BiGaTeO₆ (P3̄1c) / G0W0@r2SCAN (with r2SCAN's spin-orbit coupling added) / theoretical smallest direct gap from G0W0 with spin-orbit coupling 4.05 eV / theoretical difference between the direct and fundamental band gaps (G0W0+SOC) 0.34 eV
titanite-type CaAlTaO₅ / G0W0@r2SCAN (with r2SCAN's spin-orbit coupling added) / theoretical smallest direct gap from G0W0 with spin-orbit coupling 6.47 eV / theoretical difference between the direct and fundamental band gaps (G0W0+SOC) 0.11 eV